Computed values

We ran r²SCAN on TiIr$_{3}$ on top of SiGe (110) and found that its interface energy per unit area is 0.06 J/m².
When BaSF (C2/m, monoclinic) is calculated with DFT-LDA, the lowest zone-centre optic mode frequency (negative when imaginary) is 72.80 cm^-1.
We ran r²SCAN on ordered Ta$_{0.5}$Nb$_{0.5}$W (P4/mmm, tetragonal) and found that its unscreened free-carrier plasma energy ħω_p is 7.93 eV, its minimum unscreened plasma energy over polarizations is 7.87 eV, its first (lowest) plasmon energy is 14.69 eV, its −ε′/ε″ (633 nm) is 0.25, its fraction of incident sunlight absorbed by an opaque specimen is 34 % and its light transmittance τ$_{v}$ of a 10 nm layer is 25 %.
We ran r²SCAN on Na4RuH6 (R-3c) and found that its electron polaron coupling constant α is 3.07, its polaron binding energy E$_{pol}$ (electron) is 147 meV, its α$_{h}$ is 12.6 and its effective LO phonon energy ħω_LO is 46 meV.
We ran r2SCAN and HSE06 on GdY$_{7}$O$_{12}$ (I2$_{1}$2$_{1}$2$_{1}$, orthorhombic) and found that its largest longitudinal piezoelectric stress constant is 0.00 C/m2, its maximum longitudinal piezoelectric coefficient d$_{33}$* is 0.0 pC/N, its maximum shear piezoelectric coefficient d is 0.1 pC/N, its magnitude of the hydrostatic piezoelectric strain constant is 0.0 pC/N, its largest longitudinal open-circuit electric field per unit uniaxial stress is 0.2 mV m/N and its max. coupling kt² is 0.0 %.
We ran r²SCAN on MgFe$_{6}$Al$_{6}$ (Immm, orthorhombic) and found that its shortest Fe–Fe distance is 2.48 Å, its shortest Fe–Al distance is 2.52 Å and its shortest Mg–Al distance is 2.78 Å.
We ran r²SCAN on Ca$_{3}$Mg$_{2}$In$_{9}$ (Immm, orthorhombic) and found that its optical dielectric constant (real part, 633 nm) is -3.2 and its Im(ε) at 633 nm is 33.
When Zn substituting for In in Rh2PtIn (P4/mmm) (1 in 8) is calculated with GGA-PBEsol, the density of states within about 0.4 eV of the Fermi energy is 0.924 states/eV per atom.
When ordered LiTaIrGa$_{0.5}$Al$_{0.5}$ (P-4m2, tetragonal) is calculated with r²SCAN, the average Bader volume of Li is 3.0 Å^3, the average Bader volume of Ta is 15.1 Å^3, the average Bader volume of Ir is 28.3 Å^3, the average Bader volume of Ga is 14.9 Å^3 and the average Bader volume of Al is 7.1 Å^3.
When WMoTe2S2 (P-6m2) (at 600 K) is calculated with r2SCAN+rVV10, the cutoff frequency for 50% of the phonon heat transport is 83 cm^-1 and the cutoff frequency for 90% of the phonon heat transport is 127 cm^-1.
We ran r²SCAN on Mg2Ag2Sn (P4/mbm) and found that its optical dielectric constant (real part, 633 nm) is -29 and its Im(ε) at 633 nm is 17.
When BaZn$_{2}$ (Imma, orthorhombic) is calculated with HSE, the density of states within about 0.4 eV of the Fermi energy is 0.601 states/eV per atom, the polycrystalline shear modulus in the Voigt-Reuss-Hill approximation is 7.36 GPa, the E$_{Hill}$ is 20.24 GPa, the Hill-averaged Poisson ratio is 0.375, the aggregate compressional wave velocity V$_{P}$ is 2.590 km/s and the polycrystalline shear wave velocity is 1.157 km/s.